Computed values

1. InSnS$_{3}$ [P$\bar{3}$1m]: r2SCAN+rVV10 ΔE$_{hull}$ 156 meV atom⁻¹, atomisation energy per atom 3.56 eV/atom, crystallographic density D$_{x}$ 4.46 g/cc, formation energy per atom including spin-orbit coupling -0.490 eV/atom
2. CuAsO$_{4}$ [I$\bar{4}$], Au$_{\mathrm{Cu}}$, 1 in every 4 substituted: DD-RSH-CAM (remark: doubtful) calculated width of the largest electronic gap close to E$_{F}$ 3.483 eV